At the r²SCAN level, orthorhombic BaSi$_2$O$_5$ shows a vibrational entropy at 50 K of 14.4 J/(mol K), a vibrational entropy at 100 K of 44.8 J/(mol K), a vibrational entropy at 200 K of 101.6 J/(mol K), a vibrational entropy at 298 K of 148.8 J/(mol K), a vibrational entropy at 600 K of 256.8 J/(mol K) and a vibrational entropy at 1000 K of 349.6 J/(mol K). In experiments on it, the standard entropy is 153.1 J/(mol K) (298 K).

At the r²SCAN level, Co$_3$Ga$_{16}$ (space group Ccce, No. 68) shows a hull distance of 15 meV atom⁻¹, a cohesive energy of 3.24 eV atom⁻¹, a D(E$_F$) of 0.21 per eV per atom, a γ$_{band}$ of 9.5 mJ/(mol K²) and a ρ of 7.26 g/cc.

At the r²SCAN level, TiCo$_2$Cu (space group Fm$\bar{3}$m, No. 225) shows a hull distance of 118 meV atom⁻¹, a cohesive energy of 4.59 eV atom⁻¹, a D(E$_F$) of 0.57 per eV per atom, a γ$_{band}$ of 5.40 mJ/(mol K²) and a ρ of 7.84 g/cc.

At the r²SCAN level, Ti$_{11}$Rh$_4$Pd$_9$ (space group Cmmm, No. 65) shows a hull distance of 42 meV atom⁻¹, a cohesive energy of 5.22 eV atom⁻¹, a D(E$_F$) of 0.63 per eV per atom, a γ$_{band}$ of 35.8 mJ/(mol K²) and a ρ of 8.52 g/cc.

According to r²SCAN, VW2B2 (space group P4/mbm) has a hull distance of 0.0 meV atom⁻¹, a cohesive energy of 7.16 eV atom⁻¹, a D(E$_F$) of 0.41 per eV per atom, a γ$_{band}$ of 4.85 mJ/(mol K²), a ρ of 13.52 g/cc and a SOC-corrected formation energy of -0.541 eV atom⁻¹.

According to r²SCAN, ordered LaPdSb$_{0.5}$As$_{0.5}$ (space group P$\bar{6}$m2, No. 187) has a hull distance of 19 meV atom⁻¹, a cohesive energy of 4.89 eV atom⁻¹, a D(E$_F$) of 0.20 per eV per atom, a γ$_{band}$ of 1.38 mJ/(mol K²), a ρ of 7.91 g/cc and a SOC-corrected formation energy of -1.312 eV atom⁻¹.

At the PBEsol+DMFT level, La4Ni4Fe3RuAl8 (space group I-42m) shows an electronic specific heat coefficient of 86.16 mJ/(mol K²).

According to r²SCAN, ZrCo$_3$Al$_2$ (space group P4/mmm, No. 123) has a hull distance of 139 meV atom⁻¹, a cohesive energy of 4.89 eV atom⁻¹, a D(E$_F$) of 0.38 per eV per atom, a γ$_{band}$ of 5.34 mJ/(mol K²) and a ρ of 6.77 g/cc.